Task: estimate the r2SCAN meta-GGA result for NiCu<sub>6</sub> intermetallic (Fmmm).
Answer: cell volume V 316.6 Å³, number of formula units Z 4 and volume per atom 11.31 Å³

Q: What does MACE-MPA-0 (machine-learned potential) give for ordered Cd<sub>0.5</sub>Zn<sub>0.5</sub>SnO<sub>3</sub> (R3)?
A: The unit cell volume (hexagonal axes, 30 atoms) is 379.7 Å³ and the volume per atom is 12.66 Å³.

Task: estimate the GGA-PBE result for the thallium tin sulfide Tl<sub>2</sub>SnS<sub>3</sub> (Cmcm).
Answer: volume of the unit cell 711.1 Å³, number of atoms in the cell 24 and volume per atom 29.63 Å³

Q: What does DFT-LDA give for CsPbIBr<sub>2</sub> (Cmc2<sub>1</sub>)?
A: The unit cell volume is 747.7 Å³ and the number of formula units Z is 4.

Q: What does PET-MAD-S 1.6 (machine-learned potential) give for Mg3Zn2Se5 (I-4m2)?
A: The cell volume V (20 atoms) is 496.9 Å³.

Q: What does DFT-LDA give for the indium aluminum sulfide InAlS<sub>3</sub> (R-3c)?
A: The cell volume V (hexagonal axes) is 564.9 Å³, the number of atoms in the cell is 30 and the volume per atom is 18.83 Å³.

Task: estimate the GGA-PBEsol result for the hafnium zirconium nitride HfZr<sub>3</sub>N<sub>4</sub> (Cmmm).
Answer: conventional cell volume 187.1 Å³, number of formula units Z 2 and volume per atom 11.69 Å³

Task: estimate the DFT-LDA result for rock-salt PbSe (Fm-3m).
Answer: unit-cell volume (8 atoms) 219.9 Å³

Task: estimate the r²SCAN+rVV10 result for LiCu2TaTe4 (P-42m).
Answer: unit cell volume (Z = 1) 215.1 Å³

Task: estimate the SCAN result for the manganese telluride MnTe (Fm-3m) (remark: not the ground state).
Answer: unit cell volume (Z = 4) 196.6 Å³

Task: estimate the r²SCAN+U result for the silver lead plutonium chloride AgPbPuCl<sub>6</sub> (P4<sub>2</sub>nm).
Answer: cell volume (Z = 2) 544.1 Å³

Task: estimate the r2SCAN meta-GGA result for normal spinel MgAl<sub>2</sub>O<sub>4</sub>.
Answer: cell volume V 527.1 Å³ and number of formula units Z 8

Q: What does r²SCAN+rVV10 give for YAu3P2 (C2/m)?
A: The volume of the unit cell is 244.2 Å³ and the number of formula units Z is 2.

Q: What does revTPSS give for the zirconium niobium nitride ZrNbN<sub>2</sub> (P4/mmm)?
A: The cell volume is 45.37 Å³ and the number of formula units Z is 1.

Q: What does GGA-PBEsol give for RbKHgTe (F-43m)?
A: The cell volume is 574.8 Å³, the number of formula units Z is 4 and the volume per atom is 35.93 Å³.

Q: What does r²SCAN+U+rVV10 give for the barium iron chloride BaFe<sub>2</sub>Cl<sub>8</sub> (C2/c)?
A: The conventional cell volume (44 atoms) is 1318 Å³ and the volume per atom is 29.95 Å³.

Task: estimate the AM05 result for K2LiFeH6 (P4/mmm).
Answer: cell volume 113.8 Å³ and number of formula units Z 1

Task: estimate the r²SCAN+rVV10 result for Cu<sub>2</sub>AsF (P2<sub>1</sub>).
Answer: cell volume V 990.7 Å³ and number of atoms in the cell 72

Q: What does DFT-LDA give for AgCu2Ti (I-4m2)?
A: The volume of the conventional unit cell is 107.6 Å³ and the number of atoms in the cell is 8.

Q: What does SevenNet-0 (machine-learned potential) give for ZrTi3O8 (Immm)?
A: The cell volume V is 272.8 Å³ and the number of atoms in the cell is 24.

Q: What does PET-MAD-S 1.6 (machine-learned potential) give for WPd<sub>12</sub> intermetallic (Im-3)?
A: The cell volume V is 406.2 Å³, the number of formula units Z is 2 and the volume per atom is 15.62 Å³.

Q: What does r2SCAN meta-GGA give for the strontium titanium tantalum oxide Sr<sub>2</sub>TiTaO<sub>6</sub> (P4/mmm)?
A: The unit-cell volume (Z = 1) is 126.5 Å³ and the volume per atom is 12.65 Å³.

Task: estimate the r2SCAN meta-GGA result for fluorite-type PtGa<sub>2</sub> (Fm-3m).
Answer: volume of the conventional unit cell 209.5 Å³ and number of atoms in the cell 12

Q: What does PET-OMAD-S (machine-learned potential) give for Mg<sub>8</sub>Ru<sub>3</sub>RhIr<sub>2</sub>Au<sub>2</sub> (Pm)?
A: The unit cell volume (16 atoms) is 240.9 Å³ and the volume per atom is 15.06 Å³.

Q: What does r2SCAN meta-GGA give for MgNi<sub>2</sub>Sn intermetallic (P6<sub>3</sub>/mmc)?
A: The unit-cell volume (Z = 2) is 118.7 Å³ and the volume per atom is 14.84 Å³.

Task: estimate the r2SCAN meta-GGA result for ordered Ge<sub>0.25</sub>Sn<sub>0.75</sub>O<sub>2</sub> (Pmmm).
Answer: unit cell volume (12 atoms) 137.0 Å³

Task: estimate the PET-MAD (a learned potential that was trained on r²SCAN), at its own relaxed structure and not DFT's result for Hf<sub>2</sub>Au intermetallic (I4/mmm).
Answer: conventional cell volume (6 atoms) 121.5 Å³

Task: estimate the r2SCAN meta-GGA result for the scandium oxide Sc<sub>3</sub>O (P6<sub>3</sub>/mcm).
Answer: volume of the unit cell (Z = 2) 146.6 Å³ and volume per atom 18.32 Å³

Q: What does r²SCAN+rVV10 give for RbKSe2 (P-62m)?
A: The conventional cell volume (12 atoms) is 433.1 Å³.

Q: What does OFR2 give for TiNbCN (P2<sub>1</sub>/m)?
A: The unit cell volume is 82.76 Å³ and the number of formula units Z is 2.

Q: What does MACE-MPA-0 (machine-learned potential) give for SiGeO<sub>4</sub> (P1)?
A: The cell volume V is 196.3 Å³ and the number of formula units Z is 2.

Task: estimate the r2SCAN meta-GGA result for the zinc cobalt sulfide ZnCoS<sub>2</sub> (I-42d).
Answer: unit cell volume 301.4 Å³ and number of formula units Z 4